Compound	Space group	Case	Functional	Remark	Highest Γ-point phonon frequency [cm-1]
Ti6N	P-31m	+1% biaxial strain in the (0001) plane	PBEsol	without LO-TO splitting	571